Simulation summary

Ca2Pd5Si3 (Ibam) by r²SCAN -> Im ε_inter at ħω = 0.5 eV 121, Im ε_inter at ħω = 0.75 eV 61, Im ε_inter at ħω = 1 eV 37, Im ε_inter at ħω = 1.25 eV 27, Im ε_inter at ħω = 1.5 eV 22, Im ε_inter at ħω = 2 eV 11
orthorhombic Pd₆Cu₅Sb (Cmmm, No. 65) by r²SCAN -> Im ε_inter at ħω = 3 eV 9.2, Im ε_inter at ħω = 5 eV 5.5
TaCo5 (Cmmm) by r²SCAN -> Im ε_inter at ħω = 3 eV 28, Im ε_inter at ħω = 5 eV 8.2
Sr3Au8 (Immm) by r²SCAN -> Im ε_inter at ħω = 0.5 eV 67, Im ε_inter at ħω = 0.75 eV 37, Im ε_inter at ħω = 1 eV 23, Im ε_inter at ħω = 1.25 eV 20, Im ε_inter at ħω = 1.5 eV 19, Im ε_inter at ħω = 2 eV 8.8
rhombohedral ScMg₃Pd₃ (R3m, No. 160) by r²SCAN -> Im ε_inter at ħω = 3 eV 7.2, Im ε_inter at ħω = 5 eV 5.4
hexagonal Zr₅Ga₃O (P6₃/mcm, No. 193) by r²SCAN -> Im ε_inter at ħω = 3 eV 15, Im ε_inter at ħω = 5 eV 8.3
tetragonal Zr₂N (P4₂/mnm, No. 136) by r²SCAN -> Im ε_inter at ħω = 3 eV 13, Im ε_inter at ħω = 5 eV 7.8
trigonal PtAu₂Bi₆ (P3̄1m, No. 162) by r2SCAN+rVV10 -> Im ε_inter at ħω = 0.5 eV 112, Im ε_inter at ħω = 0.75 eV 90, Im ε_inter at ħω = 1 eV 69, Im ε_inter at ħω = 1.25 eV 49, Im ε_inter at ħω = 1.5 eV 36, Im ε_inter at ħω = 2 eV 22
tetragonal Ni₄Pt₃ (I4/mmm, No. 139) by r²SCAN -> Im ε_inter at ħω = 3 eV 12, Im ε_inter at ħω = 5 eV 5.3
tetragonal Y₅SiBi₄ (I4/m, No. 87) by r2SCAN+rVV10 -> Im ε_inter at ħω = 0.5 eV 14, Im ε_inter at ħω = 0.75 eV 27, Im ε_inter at ħω = 1 eV 20, Im ε_inter at ħω = 1.25 eV 14, Im ε_inter at ħω = 1.5 eV 11, Im ε_inter at ħω = 2 eV 8.7
tetragonal NbWMo (I4mm, No. 107) by r²SCAN -> Im ε_inter at ħω = 0.5 eV 44, Im ε_inter at ħω = 0.75 eV 53, Im ε_inter at ħω = 1 eV 41, Im ε_inter at ħω = 1.25 eV 37, Im ε_inter at ħω = 1.5 eV 30, Im ε_inter at ħω = 2 eV 24
tetragonal LaCu₉Al₄ (I4/mcm, No. 140) by r²SCAN -> Im ε_inter at ħω = 3 eV 8.9, Im ε_inter at ħω = 5 eV 6.9
rhombohedral NiAuO₂ (R3̄m, No. 166) by r2SCAN+U -> Im ε_inter at ħω = 3 eV 5.0, Im ε_inter at ħω = 5 eV 8.3
Ca2Au2Sn (Immm) by r²SCAN -> Im ε_inter at ħω = 3 eV 5.5, Im ε_inter at ħω = 5 eV 6.1
tetragonal ScPt₉Sn₂ (P4/mmm, No. 123) by r²SCAN -> Im ε_inter at ħω = 0.5 eV 18, Im ε_inter at ħω = 0.75 eV 24, Im ε_inter at ħω = 1 eV 29, Im ε_inter at ħω = 1.25 eV 43, Im ε_inter at ħω = 1.5 eV 34, Im ε_inter at ħω = 2 eV 37
tetragonal MgHf₈ (I4/mmm, No. 139) by r²SCAN -> Im ε_inter at ħω = 3 eV 12, Im ε_inter at ħω = 5 eV 8.4
La3InGa2 (P4/mmm) by r²SCAN -> Im ε_inter at ħω = 0.5 eV 21, Im ε_inter at ħω = 0.75 eV 40, Im ε_inter at ħω = 1 eV 49, Im ε_inter at ħω = 1.25 eV 48, Im ε_inter at ħω = 1.5 eV 37, Im ε_inter at ħω = 2 eV 23
orthorhombic BaBi₂O₅ (Cmcm, No. 63) by r²SCAN -> Im ε_inter at ħω = 0.5 eV 12, Im ε_inter at ħω = 0.75 eV 10, Im ε_inter at ħω = 1 eV 11, Im ε_inter at ħω = 1.25 eV 13, Im ε_inter at ħω = 1.5 eV 4.5, Im ε_inter at ħω = 2 eV 0.73
MgAg2Zn2 (C2/m) by r²SCAN -> Im ε_inter at ħω = 0.5 eV 63, Im ε_inter at ħω = 0.75 eV 38, Im ε_inter at ħω = 1 eV 28, Im ε_inter at ħω = 1.25 eV 23, Im ε_inter at ħω = 1.5 eV 23, Im ε_inter at ħω = 2 eV 20
cubic V₆RhAu (Pm3̄, No. 200) by r²SCAN -> Im ε_inter at ħω = 0.5 eV 121, Im ε_inter at ħω = 0.75 eV 73, Im ε_inter at ħω = 1 eV 60, Im ε_inter at ħω = 1.25 eV 55, Im ε_inter at ħω = 1.5 eV 50, Im ε_inter at ħω = 2 eV 36
tetragonal Ba₂BiSb₂ (P4/mbm, No. 127) by r2SCAN+rVV10 -> Im ε_inter at ħω = 3 eV 11, Im ε_inter at ħω = 5 eV 4.2
cubic Zr₄N (Pm3̄m, No. 221) by r²SCAN -> Im ε_inter at ħω = 3 eV 17, Im ε_inter at ħω = 5 eV 7.9
V2MoRh3 (P4/mmm) by r²SCAN -> Im ε_inter at ħω = 3 eV 25, Im ε_inter at ħω = 5 eV 9.3
orthorhombic Ti₂NiRh₂ (Cmc2₁, No. 36) by r²SCAN -> Im ε_inter at ħω = 0.5 eV 65, Im ε_inter at ħω = 0.75 eV 61, Im ε_inter at ħω = 1 eV 45, Im ε_inter at ħω = 1.25 eV 44, Im ε_inter at ħω = 1.5 eV 39, Im ε_inter at ħω = 2 eV 29
Y6Rh5Ga (Immm) by r²SCAN -> Im ε_inter at ħω = 3 eV 9.4, Im ε_inter at ħω = 5 eV 9.8
Zn2InSn2 (P4/mbm) by r²SCAN -> Im ε_inter at ħω = 3 eV 6.3, Im ε_inter at ħω = 5 eV 1.3
tetragonal Zr₂Pd₉Sn (P4/mmm, No. 123) by r²SCAN -> Im ε_inter at ħω = 0.5 eV 8.6, Im ε_inter at ħω = 0.75 eV 31, Im ε_inter at ħω = 1 eV 34, Im ε_inter at ħω = 1.25 eV 28, Im ε_inter at ħω = 1.5 eV 42, Im ε_inter at ħω = 2 eV 34
orthorhombic Ba₃Ag₂Sn₉ (Immm, No. 71) by r²SCAN -> Im ε_inter at ħω = 0.5 eV 68, Im ε_inter at ħω = 0.75 eV 35, Im ε_inter at ħω = 1 eV 27, Im ε_inter at ħω = 1.25 eV 26, Im ε_inter at ħω = 1.5 eV 28, Im ε_inter at ħω = 2 eV 23
tetragonal Ba₂RhPt₃Bi₄ (P4̄m2, No. 115) by r2SCAN+rVV10 -> Im ε_inter at ħω = 3 eV 9.3, Im ε_inter at ħω = 5 eV 9.2
cubic Ta₅AuS (F4̄3m, No. 216) by r²SCAN -> Im ε_inter at ħω = 0.5 eV 82, Im ε_inter at ħω = 0.75 eV 52, Im ε_inter at ħω = 1 eV 30, Im ε_inter at ħω = 1.25 eV 31, Im ε_inter at ħω = 1.5 eV 30, Im ε_inter at ħω = 2 eV 22
orthorhombic ZrTi (Amm2, No. 38) by r²SCAN -> Im ε_inter at ħω = 3 eV 16, Im ε_inter at ħω = 5 eV 7.7
tetragonal YAg₈Ga₄ (I4/mmm, No. 139) by r²SCAN -> Im ε_inter at ħω = 3 eV 10, Im ε_inter at ħω = 5 eV 4.7